Simulation summary

Task: estimate the r²SCAN result for Li3Ba2TaN4 (C2/c).
Answer: cell volume per atom 15.4 Å³/atom

Q: What does r²SCAN+U give for AsBiCoO5 (No. 2)?
A: The cell volume per atom is 13.4 Å³/atom.

Task: estimate the PBEsol result for Ge4SSeTe2 (R3m) (R3m order with 20% unlike pairs).
Answer: cell volume per atom 23.3 Å³/atom

Task: estimate the r²SCAN+rVV10 result for Rb2Sc2PaTe6 (C2/m).
Answer: cell volume per atom 37.5 Å³/atom

Task: estimate the r²SCAN+rVV10 result for CaLaSeTe (No. 160).
Answer: cell volume per atom 29.7 Å³/atom

Q: What does r²SCAN+rVV10 give for YScIn2Te4 (P2/m)?
A: The cell volume per atom is 31.6 Å³/atom.

Task: estimate the r²SCAN result for LaNdIn2O2 (Imma).
Answer: cell volume per atom 23.3 Å³/atom

Task: estimate the r²SCAN result for ordered Cd0.5Zn0.5Sb0.5As0.5 (No. 19).
Answer: cell volume per atom 24.2 Å³/atom